Simulation summary

| compound | space group | case | theory | remark | result | measured |
|---|---|---|---|---|---|---|
| NiFeVO₅ | C2/c, no. 15 | - | r2SCAN+U | - | density 4.25 g/cm³; energy above competing phases 43 meV/atom | - |
| NbTa₂MoB₄ | Amm2, no. 38 | - | DFT-r2SCAN | - | density 11.18 g/cm³; mean distance to the nearest neighbour 2.124 Å; lattice constant a 6.284 Å; lattice constant b 3.255 Å; lattice constant c 8.626 Å; mean distance from the Ta site to its 7 nearest neighbours 2.412 Å | - |
| rock-salt ScN | Fm3̄m, no. 225 | - | DFT-r2SCAN | - | density 4.30 g/cm³; cohesive energy 6.58 eV/atom | density 4.21 g/cm³ (B1), cohesive energy 6.7 eV per atom (rock-salt) |
| amorphous Si73Al20B7 oxynitride with 65% N | - | - | r2SCAN+rVV10 | a learned potential made the glass | density 2.884 g/cm³; Young's modulus 188.239 GPa; mean coordination of the cations 3.968; mean bond length 1.724 Å; formation energy -1.677 eV/atom | - |
| Ag₈Zn₂Ga | C2/m, no. 12 | - | DFT-r2SCAN | - | density 9.68 g/cm³; energy above competing phases 23 meV/atom; cohesive energy 2.61 eV/atom; states at Fermi level 0.26 per eV per atom | - |
| glassy Si₀.₇₂Y₀.₂₈O₁.₂₈N₀.₃₈ | - | - | r2SCAN+rVV10 | a learned potential made the glass | density 3.43 g/cm³ | - |
| FeCoB | P4/mbm, no. 127 | - | DFT-r2SCAN | - | density 7.84 g/cm³; energy above competing phases 48 meV/atom; cohesive energy 5.40 eV/atom; states at Fermi level 0.68 per eV per atom | - |
| glassy Ta₂O₅–BaO (61.3 mol% Ta₂O₅, 38.7 mol% BaO) | - | - | r2SCAN+rVV10 | a learned potential made the glass | density 7.113 g/cm³; Young's modulus 65.299 GPa; mean coordination of the cations 6.232; mean bond length 2.235 Å; formation energy -3.147 eV/atom | - |
| Re4Co3Ru | P-6m2 | - | DFT-r2SCAN | - | density 16.14 g/cm³; energy above competing phases 145 meV/atom; cohesive energy 6.22 eV/atom; states at Fermi level 0.76 per eV per atom | - |
| Zr3InN | Pm-3m | - | DFT-PBEsol | - | density 7.49 g/cm³; energy above competing phases 64 meV/atom; states at Fermi level 0.79 per eV per atom | - |
| MoBO3 | R-3c | - | r2SCAN+U | - | density 5.06 g/cm³ | - |
| TaNb₂O₅ | Pm3̄n, no. 223 | - | DFT-r2SCAN | - | density 7.79 g/cm³; energy above competing phases 92 meV/atom; cohesive energy 7.01 eV/atom; states at Fermi level 0.23 per eV per atom | - |
| pyrite-type SiO2 | Pa-3 | - | DFT-r2SCAN | - | density 4.55 g/cm³; cohesive energy 5.93 eV/atom | SiO2 (amorphous, fused quartz glass): density 2.2 g/cm³ (293 K); SiO2 (phase not stated): cohesive energy 6.444 eV per atom (atomization enthalpy of polymeric solid) |
| rock-salt BaPo | - | - | DFT-PBEsol | - | density 6.49 g/cm³; energy above competing phases -229 meV/atom | density 6.3 g/cm³ (halite type) |
| LaFeF6 | P21/m | - | r2SCAN+U | - | density 4.72 g/cm³ | - |
| Ga6Se | P-1 | - | DFT-r2SCAN | - | density 5.41 g/cm³; energy above competing phases 43 meV/atom; cohesive energy 2.95 eV/atom; states at Fermi level 0.18 per eV per atom | - |
| arsenopyrite-type FeAsTe | - | - | r2SCAN+rVV10 | - | density 8.07 g/cm³; energy above competing phases -18 meV/atom; cohesive energy 3.65 eV/atom | density 7.98 g/cm³ (arsenopyrite type, 298 K, X-ray density) |
| Pt2Pd2Ni2AlGa | Pmmm | 1 + 1 superlattice | DFT-PBEsol | - | density 12.72 g/cm³; mean distance to the nearest neighbour 2.623 Å; lattice constant a 3.569 Å; lattice constant b 3.858 Å; lattice constant c 7.744 Å; mean distance from Ga to its 12 nearest neighbours 2.673 Å | - |
| amorphous Zn42Ge25In17Al16 oxide | - | - | r2SCAN+rVV10 | a learned potential made the glass | density 5.120 g/cm³; Young's modulus 93.153 GPa; mean coordination of the cations 4.573; mean bond length 1.948 Å; formation energy -1.942 eV/atom | - |
| Cu₂RuS₃ | Pca2₁, no. 29 | - | r2SCAN+rVV10 | - | density 6.12 g/cm³; energy above competing phases 59 meV/atom; cohesive energy 4.45 eV/atom | - |
| Ti₂WSi₆ | C222, no. 21 | - | DFT-PBEsol | - | density 6.09 g/cm³; energy above competing phases -14 meV/atom; states at Fermi level 0.26 per eV per atom | - |
| LiGeF₅ | C2/c, no. 15 | - | DFT-r2SCAN | - | density 3.40 g/cm³; energy above competing phases -11 meV/atom; cohesive energy 4.19 eV/atom | - |
| glassy Te₆₀Ga₃₀In₁₀ | - | - | r2SCAN+rVV10 | a learned potential made the glass | density 5.44 g/cm³ | - |
| amorphous Hf79Zr11Lu10 oxide | - | - | r2SCAN+rVV10 | a learned potential made the glass | density 9.05 g/cm³ | - |